First-principles data

Measurements on AlSmO3 (Pnma) find a formation enthalpy of -1790 kJ/mol (perovskite, 298 K). When AlSmO3 perovskite is calculated with B3LYP, the formation energy is -3.6 eV/atom. We ran r²SCAN on intermetallic BaMgZnGa2 in F222, No. 22 and found that its formation energy is -0.4 eV/atom. We ran MACE-MPA-0 (machine-learned potential) on intermetallic CrCuAl in I4mm, No. 107 (remark: not the ground state; doubtful: it relaxed to a cell whose proportions differ from the given one's by over 8%) and found that its formation energy is 0.1 eV/atom. We ran PBEsol on NdNiGe (neodymium nickel germanide) in I41md, No. 109 and found that its formation energy is -0.7 eV/atom. In experiments on Si2Te3 (P-31c), the formation enthalpy is -18.6 kcal/mol, or -0.161 eV/atom (298 K). We ran HSE06 on Si2Te3 in P-31m, No. 162 (remark: doubtful: it includes the strain energy of another functional's geometry) and found that its formation energy is 0.0 eV/atom. We ran r²SCAN on intermetallic Y2RhPt in Pmc21, No. 26 and found that its formation energy is -1.1 eV/atom. We ran SG4 on Nb5Ru in Cmmm and found that its formation energy is -0.2 eV/atom. In the lab, AgGaTe2 (I-42d) shows a formation enthalpy of -119.6 kJ/mol (298 K, EMF). We ran WC on AgGaTe2 (silver gallium telluride) in R3m, No. 160 (remark: doubtful: it includes the strain energy of another functional's geometry) and found that its formation energy is -0.1 eV/atom. We ran r²SCAN on VRu2Pt in P4/mmm and found that its formation energy is -0.3 eV/atom. When LiTaFeGe in F-43m is calculated with r²SCAN, the formation energy is -0.2 eV/atom. When MnRbBrCl2 in R-3m, No. 166 is calculated with r2SCAN+U+rVV10, the formation energy is -1.8 eV/atom. When intermetallic Zr3Ga in Pm-3n, No. 223 is calculated with PET-OMAD-S (machine-learned potential), the formation energy is -0.3 eV/atom.